First-principles data

r²SCAN+U+rVV10 gives TlV2Br6 [C2/m] a calculated band gap including spin-orbit coupling of 0.00 eV.
HSE06 predicts that CuP15 [P-1] has a calculated band gap including spin-orbit coupling of 1.78 eV.
r²SCAN predicts that Sc8AsTe4Se3 [R-3m] has a calculated band gap including spin-orbit coupling of 0.00 eV.
r²SCAN gives Hf4Fe2In3Sn2 [P2/m] a calculated band gap including spin-orbit coupling of 0.00 eV.
r²SCAN+rVV10 gives Y4GaTe2S [P2/m] a calculated band gap including spin-orbit coupling of 0.00 eV.
r²SCAN predicts that LaIrCu [Imma] has a calculated band gap including spin-orbit coupling of 0.00 eV.
r²SCAN+rVV10 predicts that NiIr2Se5 [Cmcm] has a calculated band gap including spin-orbit coupling of 0.00 eV.
HSE06 gives Tl4Pm3HoS8 [R-3m] (remark: 4f levels left out) a calculated band gap including spin-orbit coupling of 2.08 eV.
r²SCAN gives BaSrAuGe2Si [Fmmm] a calculated band gap including spin-orbit coupling of 0.00 eV.
HSE06 gives La3PTe2 [Immm] a calculated band gap including spin-orbit coupling of 0.00 eV.
r²SCAN gives WAl2 [Cmcm] a calculated band gap including spin-orbit coupling of 0.00 eV.
r²SCAN gives Cu3Ir3S8 [R-3m] a calculated band gap including spin-orbit coupling of 0.00 eV.